{"formula": "TaOF3", "sg": "I4/m, no. 87", "xc": "HSE06", "calculated least direct gap [eV]": 4.63}
{"formula": "orthorhombic BaBr2", "xc": "HSE06", "calculated least direct gap [eV]": 5.34}
{"formula": "K3Ba2MgSb3", "sg": "Amm2", "xc": "HSE06", "calculated least direct gap [eV]": 1.33, "density [g/cm³]": 3.83}
{"formula": "Nd(OH)3·H2O", "sg": "Pnma", "xc": "r2SCAN+rVV10", "remark": "4f levels left out", "calculated least direct gap [eV]": 4.65}
{"formula": "SiH2I2", "sg": "Fmm2, no. 42", "xc": "r2SCAN+rVV10", "calculated least direct gap [eV]": 4.08}
{"formula": "Cs3AuO3", "sg": "C2/m, no. 12", "xc": "HSE06", "calculated least direct gap [eV]": 3.39, "density [g/cm³]": 6.27, "energy above competing phases [meV/atom]": 37}
{"formula": "Cs2CuInBr6", "sg": "Fm-3m, no. 225", "xc": "HSE06", "calculated least direct gap [eV]": 0.46}
{"formula": "K2NaAuO2", "sg": "Ibam, no. 72", "xc": "r²SCAN", "calculated least direct gap [eV]": 2.57}
{"formula": "K2Na2PdH4", "sg": "I4mm, no. 107", "xc": "HSE06", "calculated least direct gap [eV]": 1.68}
{"formula": "Na2ZnNi3O8", "sg": "C2/m, no. 12", "xc": "r2SCAN+U", "calculated least direct gap [eV]": 0.44}
{"formula": "Li2SrMgF6", "sg": "R3, no. 146", "xc": "HSE06", "calculated least direct gap [eV]": 9.49, "density [g/cm³]": 3.46}
{"formula": "LuAgS2", "sg": "R-3m", "xc": "HSEsol", "calculated least direct gap [eV]": 3.33, "density [g/cm³]": 7.15, "energy above competing phases [meV/atom]": 32}